Ni2Mn3O8 (space group C2/m); r2SCAN+U; rms displacement along one axis at 0 K (Ni): 0.039 Å; rms displacement along one axis at 0 K (Mn): 0.034 Å; rms displacement along one axis at 0 K (O): 0.050 Å